Simulation summary

| Formula | Symmetry | Theory | Remark | Result |
|---|---|---|---|---|
| PaHI2 | R3m, #160 | r2SCAN+rVV10 | - | total magnetic moment 2.0 μB/formula unit |
| V7Rh6 | R-3m, #166 | DFT (r2SCAN) | - | magnetic moment 0.00 μB per formula unit |
| WIr4 | R-3m | DFT (r2SCAN) | - | total spin moment 0.00 μB per formula unit |
| CsAg | Fm-3m, #225 | DFT (r2SCAN) | - | magnetic moment per formula unit 0.00 μB |
| MnTiMoCo | P4mm, #99 | DFT-LDA | another spin order may be lower | magnetic moment per formula unit 2.39 μB |
| NaSbO2(OH)2 | Pnc2, #30 | r2SCAN+rVV10 | - | magnetic moment per formula unit 0.00 μB |
| Ti2CoPb | F-43m, #216 | hybrid DFT (HSE06) | doubtful; another spin order may be lower | net magnetic moment 3.00 μB per formula unit |
| MgAl10O16 | R3m, #160 | r2SCAN+rVV10 | - | magnetic moment per formula unit 0.00 μB |